Simulation summary

Crystal	Space group	System	Theory	Remark	net spin moment [μ_B/atom]
cubic FePdSb6	Pn-3	-	r2SCAN+rVV10	-	0.0
orthorhombic Cu2SnSiO6	Pmm2	+2.25% shear strain between [100] and [010]	hybrid DFT (HSE06)	not the ground state	0.2
orthorhombic VNb2TaO8	Imm2	(010) slab, 3.4 Å film	hybrid DFT (HSE06)	not the ground state	0.2
MnRh5Cu2	I4/mmm	-	r2SCAN+rVV10	-	0.3
SnMoO4	C2/c	-	DFT (r2SCAN)	-	0.0
tetragonal CaLa5Mg4	P4/mmm	-	DFT (r2SCAN)	-	0.0
orthorhombic Ba2CuF6	Cmce	-	DFT (r2SCAN)	-	0.1
Pr3Ru2O8	P4/mmm	-	DFT (r2SCAN)	4f moments left out	0.0
tetragonal LiAl3P2Se2	P-4m2	-	DFT (r2SCAN)	-	0.0
triclinic Ba2CuMgMn2F14	P-1	-	r2SCAN+U	-	0.3
alpha-Cu3(AsO4)2	P2_1/c	-	r2SCAN+U	-	0.1
tetragonal Y2Ge2O7	-	-	HSEsol	-	0.0
tetragonal Ni5ZnSb	P4/mmm	-	DFT (r2SCAN)	-	0.0
triclinic BiMnO(AsO4)	P-1	-	r2SCAN+U	-	0.0
Sr3AlV2O9	P-3m1	-	r2SCAN+U	-	0.1
monoclinic Mn3Te4	C2/m	-	DFT (r2SCAN)	-	1.9
hexagonal Nb2Cr3Mn	P6_3/mmc	-	DFT (r2SCAN)	-	0.0
rhombohedral Pb2EuI6	R-3m	-	r2SCAN+rVV10	the magnetic order is undecided	0.8
CuSc2CrO6	C2/m	-	hybrid DFT (HSE06)	-	0.3
TaFeCoNi	Pmmm	-	DFT (r2SCAN)	-	0.5
orthorhombic ErSBr	Pmmn	-	rVV10	-	1.0
HgGa4As4S	R3m	-	HSE06+D3	-	0.0
monoclinic Tl2CrZr2S6	C2/m	-	DFT (r2SCAN)	-	0.0
hexagonal GdPtAs	P6_3/mmc	-	DFT (r2SCAN)	-	2.4